First-principles data

crystal, symmetry, theory, result
Zr2CN, #123, r2SCAN meta-GGA, square root of the c-axis mean-square displacement (MSD) of Zr at 298 K 0.051 Å; r.m.s. amplitude of thermal vibration of Zr transverse to the c-axis at T = 298 K 0.053 Å; square root of the c-axis mean-square displacement (MSD) of C at 298 K 0.060 Å; r.m.s. amplitude of thermal vibration of C transverse to the c-axis at T = 298 K 0.061 Å; square root of the c-axis mean-square displacement (MSD) of N at 298 K 0.060 Å; r.m.s. amplitude of thermal vibration of N transverse to the c-axis at T = 298 K 0.063 Å
NiSO4, #11, r2SCAN+U+rVV10, r.m.s. amplitude of vibration of nickel parallel to the a axis at 298 K 0.075 Å; rms displacement of Ni along the b axis at 298 K 0.080 Å; square root of the c-axis mean-square displacement (MSD) of Ni at 298 K 0.112 Å; r.m.s. amplitude of vibration of sulfur parallel to the a axis at 298 K 0.064 Å; rms displacement of S along the b axis at 298 K 0.078 Å; square root of the c-axis mean-square displacement (MSD) of S at 298 K 0.096 Å
Si2Te3, #162, r2SCAN+rVV10, square root of the c-axis mean-square displacement (MSD) of Si at 298 K 0.147 Å; r.m.s. amplitude of thermal vibration of Si transverse to the c-axis at T = 298 K 0.107 Å; square root of the c-axis mean-square displacement (MSD) of Te at 298 K 0.134 Å; r.m.s. amplitude of thermal vibration of Te transverse to the c-axis at T = 298 K 0.109 Å
yttrium magnesium telluride Y2MgTe4, #12, r2SCAN+rVV10, r.m.s. amplitude of vibration of yttrium parallel to the a axis at 298 K 0.104 Å; rms displacement of Y along the b axis at 298 K 0.097 Å; square root of the c-axis mean-square displacement (MSD) of Y at 298 K 0.098 Å; r.m.s. amplitude of vibration of magnesium parallel to the a axis at 298 K 0.122 Å; rms displacement of Mg along the b axis at 298 K 0.138 Å; square root of the c-axis mean-square displacement (MSD) of Mg at 298 K 0.132 Å
BaSc2S4, Pnma, r2SCAN meta-GGA, r.m.s. amplitude of vibration of barium parallel to the a axis at 298 K 0.087 Å; rms displacement of Ba along the b axis at 298 K 0.083 Å; square root of the c-axis mean-square displacement (MSD) of Ba at 298 K 0.096 Å; r.m.s. amplitude of vibration of scandium parallel to the a axis at 298 K 0.088 Å; rms displacement of Sc along the b axis at 298 K 0.083 Å; square root of the c-axis mean-square displacement (MSD) of Sc at 298 K 0.085 Å
bismuth gallium chromium oxide BiGaCrO6, #102, r2SCAN meta-GGA, square root of the c-axis mean-square displacement (MSD) of O at 298 K 0.068 Å; r.m.s. amplitude of thermal vibration of O transverse to the c-axis at T = 298 K 0.080 Å
nickel chromium oxide Ni3Cr2O8, #20, r2SCAN+U, r.m.s. amplitude of vibration of nickel parallel to the a axis at 298 K 0.067 Å; rms displacement of Ni along the b axis at 298 K 0.071 Å; square root of the c-axis mean-square displacement (MSD) of Ni at 298 K 0.068 Å; r.m.s. amplitude of vibration of chromium parallel to the a axis at 298 K 0.063 Å; rms displacement of Cr along the b axis at 298 K 0.059 Å; square root of the c-axis mean-square displacement (MSD) of Cr at 298 K 0.061 Å
ScRbHBP2O9, #2, r2SCAN meta-GGA, r.m.s. amplitude of vibration of rubidium parallel to the a axis at 298 K 0.102 Å; rms displacement of Rb along the b axis at 298 K 0.126 Å; square root of the c-axis mean-square displacement (MSD) of Rb at 298 K 0.125 Å; r.m.s. amplitude of vibration of scandium parallel to the a axis at 298 K 0.072 Å; rms displacement of Sc along the b axis at 298 K 0.078 Å; square root of the c-axis mean-square displacement (MSD) of Sc at 298 K 0.078 Å
potassium silver oxide KAgO, #139, r2SCAN meta-GGA, square root of the c-axis mean-square displacement (MSD) of K at 298 K 0.126 Å; r.m.s. amplitude of thermal vibration of K transverse to the c-axis at T = 298 K 0.134 Å; square root of the c-axis mean-square displacement (MSD) of Ag at 298 K 0.137 Å; r.m.s. amplitude of thermal vibration of Ag transverse to the c-axis at T = 298 K 0.119 Å; square root of the c-axis mean-square displacement (MSD) of O at 298 K 0.140 Å; r.m.s. amplitude of thermal vibration of O transverse to the c-axis at T = 298 K 0.117 Å
ErCrO4, I41/a, r2SCAN+U, square root of the c-axis mean-square displacement (MSD) of Er at 298 K 0.063 Å; r.m.s. amplitude of thermal vibration of Er transverse to the c-axis at T = 298 K 0.067 Å; square root of the c-axis mean-square displacement (MSD) of Cr at 298 K 0.074 Å; r.m.s. amplitude of thermal vibration of Cr transverse to the c-axis at T = 298 K 0.058 Å; square root of the c-axis mean-square displacement (MSD) of O at 298 K 0.081 Å; r.m.s. amplitude of thermal vibration of O transverse to the c-axis at T = 298 K 0.082 Å
Y3ScO6, R-3, r2SCAN meta-GGA, square root of the c-axis mean-square displacement (MSD) of Y at 298 K 0.066 Å; r.m.s. amplitude of thermal vibration of Y transverse to the c-axis at T = 298 K 0.061 Å; square root of the c-axis mean-square displacement (MSD) of Sc at 298 K 0.067 Å; r.m.s. amplitude of thermal vibration of Sc transverse to the c-axis at T = 298 K 0.064 Å; square root of the c-axis mean-square displacement (MSD) of O at 298 K 0.080 Å; r.m.s. amplitude of thermal vibration of O transverse to the c-axis at T = 298 K 0.073 Å
mercury gold fluoride HgAu2F8, #124, r2SCAN meta-GGA, square root of the c-axis mean-square displacement (MSD) of Hg at 298 K 0.102 Å; r.m.s. amplitude of thermal vibration of Hg transverse to the c-axis at T = 298 K 0.115 Å; square root of the c-axis mean-square displacement (MSD) of Au at 298 K 0.118 Å; r.m.s. amplitude of thermal vibration of Au transverse to the c-axis at T = 298 K 0.109 Å; square root of the c-axis mean-square displacement (MSD) of F at 298 K 0.158 Å; r.m.s. amplitude of thermal vibration of F transverse to the c-axis at T = 298 K 0.150 Å
alpha-MoNiO4, -, r2SCAN+U, r.m.s. amplitude of vibration of nickel parallel to the a axis at 298 K 0.069 Å; rms displacement of Ni along the b axis at 298 K 0.071 Å; square root of the c-axis mean-square displacement (MSD) of Ni at 298 K 0.066 Å; r.m.s. amplitude of vibration of molybdenum parallel to the a axis at 298 K 0.063 Å; rms displacement of Mo along the b axis at 298 K 0.064 Å; square root of the c-axis mean-square displacement (MSD) of Mo at 298 K 0.059 Å
ruthenium boride RuB, #71, r2SCAN meta-GGA, r.m.s. amplitude of vibration of ruthenium parallel to the a axis at 298 K 0.052 Å; rms displacement of Ru along the b axis at 298 K 0.048 Å; square root of the c-axis mean-square displacement (MSD) of Ru at 298 K 0.045 Å; r.m.s. amplitude of vibration of boron parallel to the a axis at 298 K 0.073 Å; rms displacement of B along the b axis at 298 K 0.061 Å; square root of the c-axis mean-square displacement (MSD) of B at 298 K 0.065 Å
C8H6O6Pb, #2, r2SCAN+rVV10, r.m.s. amplitude of vibration of carbon parallel to the a axis at 298 K 0.132 Å; rms displacement of C along the b axis at 298 K 0.102 Å; square root of the c-axis mean-square displacement (MSD) of C at 298 K 0.105 Å; r.m.s. amplitude of vibration of oxygen parallel to the a axis at 298 K 0.181 Å; rms displacement of O along the b axis at 298 K 0.116 Å; square root of the c-axis mean-square displacement (MSD) of O at 298 K 0.116 Å
YAsO3, #160, r2SCAN meta-GGA, square root of the c-axis mean-square displacement (MSD) of Y at 298 K 0.094 Å; r.m.s. amplitude of thermal vibration of Y transverse to the c-axis at T = 298 K 0.090 Å; square root of the c-axis mean-square displacement (MSD) of As at 298 K 0.095 Å; r.m.s. amplitude of thermal vibration of As transverse to the c-axis at T = 298 K 0.111 Å; square root of the c-axis mean-square displacement (MSD) of O at 298 K 0.117 Å; r.m.s. amplitude of thermal vibration of O transverse to the c-axis at T = 298 K 0.119 Å